Computed values

| formula | symmetry | functional | remark | spin-spiral twist rate q [° per nm] | spin-spiral wavelength λ [Å] | angle away from parallel or antiparallel alignment for the spiral's nearest rotating spins [degrees] |
|---|---|---|---|---|---|---|
| KMo3O8 | C2/c | r²SCAN+U | with a gain too small to trust | 166 | 22 | 85 |